Formula & Symmetry & System & Theory & Remark & Result \\
\hline
hexagonal InSc3(0001) & P63/mmc & InSc3 termination above InSc3 & DFT-r2SCAN & - & sphere-integrated magnetic moment of the topmost scandium atoms 0.64 μB \\
monoclinic MnPdTe4 (manganese palladium telluride) & C2/m & - & r²SCAN+rVV10 & - & second-order elastic constant C11 53.2 GPa; second-order elastic constant C12 37.1 GPa; second-order elastic constant C13 35.8 GPa; second-order elastic constant C22 98.7 GPa; second-order elastic constant C23 26.3 GPa; second-order elastic constant C33 104 GPa \\
a-Si0.53Na0.26Al0.21O1.505 & - & - & r²SCAN+rVV10 & a learned potential made the glass & gravimetric density 2.360 g/cm^3; Young's modulus 58.132 GPa; mean coordination of the cations 4.340; average bond length 1.918 Å; formation energy E_f -2.920 eV per atom \\
orthorhombic Ho4InSe2 (holmium indium selenide) & Cmcm & (1 3 1)-oriented surface & r²SCAN+rVV10 & - & E_vac − EF 3.43 eV \\